First-principles data

Within r2SCAN, VGaBa₂O₆ (Fm3̄m) is found to have a cell volume V of 492.5 Å³ and a number of atoms in the cell of 40.